| Crystal | Space group | Theory | Result |
|---|---|---|---|
| Pt2Bi3Te | P-3m1, #164 | r²SCAN+rVV10 | ε″ (interband, 3 eV) 12; ε″ (interband, 5 eV) 5.6 |
| BaRhSi3 | I4mm, #107 | r²SCAN | ε″ (interband, 0.5 eV) 91; ε″ (interband, 0.75 eV) 64; ε″ (interband, 1 eV) 43; ε″ (interband, 1.25 eV) 41; ε″ (interband, 1.5 eV) 25; ε″ (interband, 2 eV) 11 |
| Ni4In2N | I4/mmm, #139 | r²SCAN | ε″ (interband, 3 eV) 16; ε″ (interband, 5 eV) 7.5 |
| Zr2Cu3Zn | P63/mmc, #194 | r²SCAN | ε″ (interband, 3 eV) 11; ε″ (interband, 5 eV) 7.7 |
| LaNiGa3 | I-4m2, #119 | r²SCAN | ε″ (interband, 0.5 eV) 51; ε″ (interband, 0.75 eV) 32; ε″ (interband, 1 eV) 19; ε″ (interband, 1.25 eV) 18; ε″ (interband, 1.5 eV) 17; ε″ (interband, 2 eV) 17 |
| Ca3Ni2Ge4 | C2/m | r²SCAN | ε″ (interband, 0.5 eV) 42; ε″ (interband, 0.75 eV) 24; ε″ (interband, 1 eV) 21; ε″ (interband, 1.25 eV) 22; ε″ (interband, 1.5 eV) 20; ε″ (interband, 2 eV) 13 |
| MgPtSi | Pnma, #62 | r²SCAN | ε″ (interband, 3 eV) 8.2; ε″ (interband, 5 eV) 8.0 |
| Bi9I2 | P21/m, #11 | r²SCAN+rVV10 | ε″ (interband, 0.5 eV) 29; ε″ (interband, 0.75 eV) 13; ε″ (interband, 1 eV) 17; ε″ (interband, 1.25 eV) 13; ε″ (interband, 1.5 eV) 14; ε″ (interband, 2 eV) 27 |